[r²SCAN] Ba3PbMgUO9 [P4/nmm]: electron self-trapping energy = 0.08 eV, self-trapped electron level depth = 0.83 eV
[r2SCAN+rVV10] BiSbF7 [P1]: electron self-trapping energy = 1.72 eV, self-trapped electron level depth = 3.53 eV, EST (electron localised on a metal or metalloid) = 1.72 eV
[r2SCAN+rVV10] NdBrF2 [R-3m]: electron self-trapping energy = 0.54 eV, self-trapped electron level depth = 1.72 eV